Computed values

- Ga4Pt2ScCa (space group Amm2, #38): r²SCAN width of the hyperbolic frequency range 0.00 eV, mean imaginary dielectric constant ε₂ due to interband transitions at wavelengths of 800 to 2500 nm 27
- Ga6MgCa2 (space group P-3m1, #164): r²SCAN width of the hyperbolic frequency range 0.00 eV, mean imaginary dielectric constant ε₂ due to interband transitions at wavelengths of 800 to 2500 nm 58